Simulation summary

Y-Ir-Ga compound Y4Ir7Ga6 (No. 229)
functional: DFT-r2SCAN
Re εr at 633 nm wavelength: 7.9
imaginary part of the relative permittivity at 633 nm: 15

Hf3AsN (Cmcm)
functional: DFT-r2SCAN
Re εr at 633 nm wavelength: -0.97
imaginary part of the relative permittivity at 633 nm: 20

Nb-Rh compound NbRh2 (No. 62)
functional: DFT-r2SCAN
Re εr at 633 nm wavelength: 8.1
imaginary part of the relative permittivity at 633 nm: 33

MgAgAl3 (P-1)
functional: DFT-r2SCAN
Re εr at 633 nm wavelength: -30
imaginary part of the relative permittivity at 633 nm: 29

Li-Au-Al compound Li3Au4Al (No. 139)
functional: DFT-r2SCAN
Re εr at 633 nm wavelength: -22
imaginary part of the relative permittivity at 633 nm: 17

strontium nickel silicide SrNiSi2 (No. 166)
functional: DFT-r2SCAN
Re εr at 633 nm wavelength: 1.6
imaginary part of the relative permittivity at 633 nm: 9.7

Hf-Fe-Zn compound Hf3Fe2Zn3 (No. 189)
functional: DFT-r2SCAN
Re εr at 633 nm wavelength: -4.6
imaginary part of the relative permittivity at 633 nm: 22

Ba3Ga2Sn7 (P2/m)
functional: DFT-r2SCAN
Re εr at 633 nm wavelength: -5.2
imaginary part of the relative permittivity at 633 nm: 21

Ag3AsSe4 (P-43m)
functional: r²SCAN+rVV10
Re εr at 633 nm wavelength: 7.3
imaginary part of the relative permittivity at 633 nm: 4.1

cobalt palladium platinum silicide Co2PdPtSi2 (No. 99)
functional: DFT-r2SCAN
Re εr at 633 nm wavelength: 11
imaginary part of the relative permittivity at 633 nm: 16

Hf6CuSn2 (P-62m)
functional: DFT-r2SCAN
Re εr at 633 nm wavelength: 0.66
imaginary part of the relative permittivity at 633 nm: 21

HfRuPtCu (Pmmm)
functional: DFT-r2SCAN
Re εr at 633 nm wavelength: 15
imaginary part of the relative permittivity at 633 nm: 28

Sc4MgRh2 (R-3m)
functional: DFT-r2SCAN
Re εr at 633 nm wavelength: 2.0
imaginary part of the relative permittivity at 633 nm: 13

lanthanum rhodium iridium boride La2Rh4IrB4 (No. 69)
functional: DFT-r2SCAN
Re εr at 633 nm wavelength: 2.0
imaginary part of the relative permittivity at 633 nm: 21

Ca-Pd-Sn compound CaPd6Sn (No. 187)
functional: DFT-r2SCAN
Re εr at 633 nm wavelength: -7.7
imaginary part of the relative permittivity at 633 nm: 18

Na-Ag compound Na4Ag (No. 88)
functional: DFT-r2SCAN
Re εr at 633 nm wavelength: -9.8
imaginary part of the relative permittivity at 633 nm: 2.3